First-principles data

formula & space group & theory & result \\
\hline
alpha-molybdenum diboride & - & DFT-r2SCAN & total magnetic moment per formula unit 0.00 μB \\
Y3PtTeBr2 & #160 & optB86b-vdW & net magnetic moment 0.00 μB per formula unit \\
AgSnF6 & #2 & DFT-r2SCAN & total magnetic moment 0.00 μB/formula unit \\
BiInSeS2 & #62 & vdW-DF-cx & net moment per formula unit 0.00 μB \\
AgAu5 & #12 & DFT-r2SCAN & net magnetisation per formula unit 0.00 Bohr magnetons \\
Bi2MoO5Cl2 & C2/m & r2SCAN+rVV10 & magnetic moment 0.00 μB per formula unit \\
Sr3Mn2PuO9 & #12 & r2SCAN+U & net magnetic moment 0.00 μB/formula unit \\
Ta3Si & #82 & DFT-r2SCAN & net moment 0.00 μB/formula unit \\